Computed values

Compound & Space group & Case & Method & Remark & Result \\
\hline
Fe$_{2}$OsBr$_{8}$ & C2/m & - & r2SCAN+U+rVV10 shifted to the HSE06 gap & - & calculated blueshift of the absorption onset from the bandgap 0.25 eV; direct optical absorption onset E$_{onset}$ at 10 μm⁻¹ 1.52 eV; linear absorption coefficient (direct transitions, 589 nm) 4.6 per μm; theoretical maximum power conversion efficiency of a 0.5 μm thick solar cell from direct absorption 23.8 % \\
CoNi$_{2}$Ga & P4/mmm & - & HISS & doubtful: the cell isn't fully relaxed & atomic volume 12 Å³/atom \\
ScF3 & Pm-3m & electrons & r2SCAN + SOC & - & S (900 K, doping 1e+18 cm⁻³) -852 uV/K; S (900 K, doping 1e+19 cm⁻³) -653 uV/K; S (900 K, doping 1e+20 cm⁻³) -455 uV/K; S (900 K, doping 1e+21 cm⁻³) -257 uV/K \\
GeV$_{2}$O$_{4}$F$_{2}$ & Pnma & - & r2SCAN+U & - & E$_{f}$ -2.6 eV per atom \\
ordered Ga$_{0.75}$Al$_{0.25}$As & P$\bar{4}$m2 & - & GFN1-xTB (tight binding) & - & atomic volume 23 Å³/atom \\
CdSe(10$\bar{1}$0) (P6$_{3}$mc) grown on AgYTe$_{2}$(101) (P$\bar{4}$2$_{1}$m) & - & - & r2SCAN+rVV10 with HSE06 band edges & - & VBO (film − the substrate) -0.92 eV; CBO (film − the substrate) -0.90 eV \\
ScGa2N3 & Cmc21 & - & HSE06 & - & calculated min. direct gap 3.706 eV \\
SmAg₂Si₂ & I4/mmm, no. 139 & - & r²SCAN & - & phonon energy at which the cumulative resistivity at 77 K reaches 50% of its total 12 meV \\
La$_{5}$As$_{4}$Se & Immm & - & r2SCAN+rVV10 & - & first-neighbor distance r(La–As) 3.02 Å; first-neighbor distance r(La–Se) 3.08 Å \\
BaCuNpSe$_{4}$ & P2$_{1}$/m & Np-237 Moessbauer spectrometry & r2SCAN+rVV10 & - & δ$_{IS}$ (Np, rel. to NpAl$_{2}$) 12 mm/s \\
ZnInAlTeSe3 & P1 & - & r2SCAN+rVV10 & - & stiffness matrix element C$_{11}$ 60.0 GPa; stiffness matrix element C$_{12}$ 36.4 GPa; stiffness matrix element C$_{13}$ 30.2 GPa; stiffness matrix element C$_{22}$ 58.2 GPa; stiffness matrix element C$_{23}$ 29.9 GPa; stiffness matrix element C$_{33}$ 58.8 GPa \\
Pd$_{3}$Ge & I4/mcm & - & r²SCAN & - & net magnetization 0.0 Bohr magnetons per atom \\
NiMnSe$_{2}$ & P$\bar{3}$m1 & - & r²SCAN & - & first-neighbor distance r(Ni–Se) 2.56 Å; first-neighbor distance r(Mn–Se) 2.67 Å \\
BaIrPdO$_{6}$ & P312 & -1.6% biaxial strain in the (0001) plane & HSE06 & - & calculated band-gap energy 1.6 eV \\
ordered Sn$_{0.75}$Ge$_{0.25}$Te & P4/mmm & - & r2SCAN+rVV10 & - & wavelength of the dip in R(λ) 520 nm; reflectance at the local minimum of the reflection spectrum 71 % \\
RaTlBi & P3m1 & - & r2SCAN+rVV10 shifted to the HSE06 gap & - & calculated blueshift of the absorption onset from the bandgap 0.12 eV; direct optical absorption onset E$_{onset}$ at 10 μm⁻¹ 1.02 eV; linear absorption coefficient (direct transitions, 589 nm) 44 per μm; theoretical maximum power conversion efficiency of a 0.5 μm thick solar cell from direct absorption 26.1 % \\